## RuPd (P-3m1)
r²SCAN+rVV10 results
unit cell volume: 56.55 Å³
number of atoms in the cell: 4

## CsRbCaBr4 (I4mm)
rSCAN results
unit cell volume: 566.2 Å³
number of atoms in the cell: 14

## Zr₃TiNi₄In₂Sb₂ (#5)
PET-OMat-S (machine-learned potential) results
unit cell volume: 452.7 Å³
number of formula units Z: 2
volume per atom: 18.86 Å³

## CsBiMo2O8 (P-3)
r²SCAN results
unit cell volume (12 atoms): 262.0 Å³
volume per atom: 21.83 Å³

## Pd₃Te₂ (#63)
PBEsol results
unit cell volume: 383.5 Å³
number of formula units Z: 4

## antimonselite (antimony selenide)
vdW-DF3-opt2 results
unit cell volume (20 atoms): 546.4 Å³

## ordered In₀.₅Al₀.₅P₀.₅Sb₀.₅ (#25)
r²SCAN results
unit cell volume (4 atoms): 109.0 Å³

## InGa₂BN₄ (#160)
GFN1-xTB (tight binding) results
unit cell volume (hexagonal axes, Z = 3): 284.7 Å³